Calculated properties

Compound & Space group & Case & Method & Result \\
\hline
Mo0.25W0.75Se2 on PtSTe & - & - & r²SCAN+rVV10 & areal binding energy 15.96 meV/Å^2; van der Waals gap 3.694 Å; interface dipole (ID) 0.064 eV \\
strontium cobaltite & Pna2₁, #33 & - & r²SCAN+U & ΘCW -4.4 K \\
AgAl & P-6m2, #187 & - & DFT (r2SCAN) & imaginary dielectric function ε2 (interband only) at 3 eV 12; imaginary dielectric function ε2 (interband only) at 5 eV 3.6 \\
C4H4I2HgN2 & C2/c & - & r²SCAN+D3(BJ) & direction-averaged hole mass mh (harmonic mean) 0.875 m₀ \\
CaLuSi2 & Pmmn & - & DFT (r2SCAN) & bulk modulus B0 74 GPa \\
CaAl₂Cl₈ & I4₁/acd, #142 & - & r²SCAN+rVV10 shifted to the HSE06 gap & refractive index in the long-wavelength limit 1.63; electronic contribution to the dielectric constant 2.67; refractive index at 589 nm 1.65; birefringence Δn at long wavelengths 0.005; birefringence value (Δn) at λ = 589 nm 0.005; Abbe number Vd 49 \\
Cs₃Mg₂SnCl₉ & P-3m1, #164 & - & r²SCAN + spin-orbit coupling & Eg (r2SCAN+SOC) 3.49 eV \\
Y₃CuSiS₇ & P6₃, #173 & calculated at 600 K & DFT (r2SCAN) & lattice thermal conductivity along the a axis within a single 100 nm grain 0.94 W/(m K); phonon thermal conductivity in the b direction inside one 100 nm grain 0.94 W/(m K); κL ∥ c (within one 100 nm grain) 1.2 W/(m K) \\